Computed values

compound & space group & functional & conventional cell volume [Å³] & number of atoms in the cell \\
\hline
Mg2BeO3 & Pm & r²SCAN & 666.1 & 78 \\